DFT results

r2SCAN predicts that Sc₂MgAg₂Au₂In (P4̄m2) has a DOS at EF of 0.46 per eV per atom.

r2SCAN gives HfNi₄Au (F4̄3m) a heat of formation of -0.43 eV atom⁻¹.